| compound | symmetry | theory | remark | result |
|---|---|---|---|---|
| Ba6TeS5 | C2/m, monoclinic | r2SCAN+rVV10 | - | mean Bader charge on barium atoms 1.45 e; mean Bader charge on tellurium atoms -1.37 e; mean Bader charge on sulfur atoms -1.47 e |
| amorphous Ti–Ta–Te–O (16.3 at.% Ti, 7.7 at.% Ta, 8 at.% Te and 67.9 at.% O) | - | r2SCAN+rVV10 | a learned potential made the glass | average Born dynamical charge of oxygen -2.55 e; average Born dynamical charge of tantalum 6.56 e; average Born dynamical charge of tellurium 4.69 e; average Born dynamical charge of titanium 5.29 e |